Calculated properties

monoclinic calcium mercury bromide Ca$_2$HgBr$_6$ in C2/m, sheet, 2L
functional: LDA
surface electron affinity χ: 5.3 eV

tungsten-boron amorphous alloy (74 at.% W and 26 at.% B)
functional: r²SCAN
remark: a learned potential made the glass
ρ$_{KG}$(300 K): 160 μΩ-cm

cubic iron aluminum germanide Fe$_2$AlGe in Fm-3m
functional: PBEsol
lattice parameter along the a axis: 5.655 Å

monoclinic Mg-Pd-Zn compound MgPd$_8$Zn$_2$ in C2/m
functional: r²SCAN
imaginary part of the interband dielectric function at 0.5 eV: 79
imaginary part of the interband dielectric function at 0.75 eV: 51
imaginary part of the interband dielectric function at 1 eV: 46
imaginary part of the interband dielectric function at 1.25 eV: 37
imaginary part of the interband dielectric function at 1.5 eV: 28
imaginary part of the interband dielectric function at 2 eV: 20

La$_2$Hf$_2$O$_7$ pyrochlore, neutral La vacancy, La-rich limit
functional: r²SCAN
formation energy of the unrelaxed defect: 15.63 eV
ΔM$_{tot}$: 1 μ_B

triclinic strontium iron oxide Sr$_6$Fe$_5$O$_{15}$ in P1
functional: r2SCAN+U
elastic stiffness C44: 61.8 GPa
elastic stiffness C55: 62.8 GPa
elastic stiffness C66: 66.2 GPa
elastic stiffness C14: 13.6 GPa
elastic stiffness C15: 10.9 GPa
elastic stiffness C16: 12.1 GPa

tetragonal Fr$_2$NbBr$_4$Cl$_2$ in I4/mmm
functional: r2SCAN+rVV10
magnetization M: 0.0 μ_B/atom

AcAgOSe in P4/nmm
functional: r²SCAN
⟨q$_{Bader}$⟩(Ag): 0.25 e
⟨q$_{Bader}$⟩(Ac): 2.18 e
⟨q$_{Bader}$⟩(O): -1.44 e
⟨q$_{Bader}$⟩(Se): -0.99 e

cubic niobium tin antimonide Nb$_6$SnSb in Pm-3
functional: r²SCAN
bulk modulus B: 176 GPa

Ca2Ni3RhSn4 in P-4m2
functional: r²SCAN
N_3d(E$_F$) of Ca in states/(eV·Ca atom): 0.34
N_3d(E$_F$) of Ni in states/(eV·Ni atom): 0.47
N_4d(E$_F$) of Rh in states/(eV·Rh atom): 0.59
N_5s(E$_F$) of Sn in states/(eV·Sn atom): 0.034
N_5p(E$_F$) of Sn in states/(eV·Sn atom): 0.40

tetragonal hafnium telluride Hf$_3$Te$_2$ in I4/mmm
functional: rVV10
DOS within ~0.2 eV of E$_F$: 0.564 states/eV per atom

tetragonal Ba-Sr-Ca-Zn compound Ba$_5$Sr$_3$Ca$_2$Zn$_2$ in I4mm, I4mm ordering, 47% unlike pairs
functional: HSE06
remark: doubtful: it includes the strain energy of another functional's geometry
ΔE$_f$: 0.0 eV per atom

orthorhombic CuAsSe$_2$(010) in Cmc2$_1$
functional: r2SCAN+rVV10
work function Φ: 4.5 eV

tetragonal zinc manganese indium selenide ZnMnIn$_4$Se$_8$ in P-4
functional: r2SCAN+rVV10
bulk modulus B: 36 GPa

orthorhombic scandium vanadium oxide ScVO$_4$ in Cmcm, holes
functional: r2SCAN with spin–orbit coupling
S (900 K, doping 1e+18 cm⁻³): 817 uV/K
S (900 K, doping 1e+19 cm⁻³): 619 uV/K
S (900 K, doping 1e+20 cm⁻³): 420 uV/K
S (900 K, doping 1e+21 cm⁻³): 222 uV/K

KNiFeF6 in P312
functional: r2SCAN+U shifted to the HSE06 gap
refractive index in the long-wavelength limit: 1.46
optical dielectric constant: 2.12
n(589 nm): 1.47
long-wavelength birefringence: 0.028
Δn at 589 nm: 0.031
Abbe number: 48